[r²SCAN] Ta3WMo4 (space group P4/mmm): real dielectric function ε_1(633 nm) = -3.2, imaginary part of the dielectric function at 633 nm = 19
[r²SCAN] SrPt2ZnGa2 (space group P-3m1): real dielectric function ε_1(633 nm) = -2.7, imaginary part of the dielectric function at 633 nm = 8.2
[r²SCAN] Y2Au2GeSi (space group P-6m2): real dielectric function ε_1(633 nm) = -3.4, imaginary part of the dielectric function at 633 nm = 21
[r²SCAN] Pd2AgAu (space group R3m): real dielectric function ε_1(633 nm) = -12, imaginary part of the dielectric function at 633 nm = 16